DFT results

Cu₃PO₄ (cuprous phosphate) (space group #121) by r²SCAN with spin–orbit coupling (remark: The undoped crystal's own electrons and holes change the coefficient by 10 μV/K or more up to 10²¹ per cm³ at 300 K, up to 10²¹ at 600 K and up to 10²¹ at 900 K, and the second set's often at heavier doping and lower temperature too. Those values, of which some even have their sign reversed, hang on the overlap, and on giving electrons and holes the same relaxation time. r2SCAN can close a real gap. HSE06 gives these bands a gap of 1.26 eV) -> undoped Seebeck coefficient (a, 300 K) 9 μV/K, undoped Seebeck coefficient (a, 600 K) -18 μV/K, undoped Seebeck coefficient (a, 900 K) -41 μV/K, undoped Seebeck coefficient (c, 300 K) -22 μV/K, undoped Seebeck coefficient (c, 600 K) -53 μV/K, undoped Seebeck coefficient (c, 900 K) -68 μV/K